First-principles data

MgS2O7 [P-1] by r2SCAN+rVV10 => magnetization M 0.00 μ_B/atom